2H-tungsten(IV) selenide
functional: LDA
unit cell volume (Z = 2): 116.8 Å³
volume per atom: 19.47 Å³

Ni13Pr3B2 (P6/mmm)
functional: PBE
volume of the conventional unit cell: 240.1 Å³
number of formula units Z: 1

SrAgSF (P4/nmm)
functional: r2SCAN
unit cell volume (8 atoms): 150.6 Å³

MnNiCaGe2 (I-4m2)
functional: HSE06
volume of the unit cell: 179.2 Å³
number of atoms in the cell: 10

Zr3SrBa2O9 (Pmm2)
functional: rigid-ion Morse (force field)
remark: doubtful
volume of the unit cell (Z = 1): 219.7 Å³

Al8Be4Zr (I4/mmm)
functional: r2SCAN
unit-cell volume: 361.7 Å³
number of atoms in the cell: 26

BiSbF6 (Amm2)
functional: LDA
unit cell volume (16 atoms): 208.1 Å³

YSiGeNbO8 (I-4m2)
functional: LDA
unit cell volume: 267.5 Å³
number of atoms in the cell: 24

trizinc divanadate (P-1)
functional: r2SCAN
unit cell volume (Z = 1): 159.9 Å³
volume per atom: 12.30 Å³

InCuY (P-62m)
functional: r2SCAN
cell volume V (Z = 3): 188.4 Å³

La2NiGa4Sn2 (I4/mmm)
functional: r2SCAN
unit cell volume (Z = 2): 390.1 Å³

Pt5Co (P-62m)
functional: r2SCAN
unit-cell volume (Z = 1): 89.13 Å³

C8H8Br4 (P2_1/c)
functional: PET-OMat-S+D3(BJ) (machine-learned potential)
cell volume (Z = 2): 525.8 Å³

Sn2GeSi (P2_1/m)
functional: PBEsol
unit cell volume: 221.0 Å³
number of formula units Z: 2

AuTa (Cmme)
functional: OFR2
unit-cell volume (8 atoms): 138.5 Å³
volume per atom: 17.31 Å³

Rh5Mo (Cmmm)
functional: HSE06
volume of the conventional unit cell (Z = 2): 164.7 Å³

tricopper silicide (P6_3/mmc)
functional: r²SCAN+D4
unit cell volume (8 atoms): 91.88 Å³
volume per atom: 11.49 Å³

InLiCs2Cl6 (Fm-3m)
functional: MS1
cell volume V: 1137 Å³
number of atoms in the cell: 40

CrHoTeO6 (P-31c)
functional: r²SCAN+U
conventional cell volume: 218.5 Å³
number of formula units Z: 2

ZnAg5Pd6 (P2/m)
functional: r2SCAN
unit cell volume (24 atoms): 376.1 Å³

Ti6CN5 (C2/m)
functional: r2SCAN
conventional cell volume (24 atoms): 230.2 Å³

fluorite-type SnO2 (Fm-3m)
functional: r2SCAN
cell volume V: 130.7 Å³
number of formula units Z: 4

MoO3 (R3m)
functional: r²SCAN+D4
conventional cell volume (hexagonal axes, 12 atoms): 169.7 Å³
volume per atom: 14.14 Å³

thallium antimony ditelluride (R-3m)
functional: r²SCAN+rVV10
cell volume V (hexagonal axes): 401.3 Å³
number of atoms in the cell: 12
volume per atom: 33.44 Å³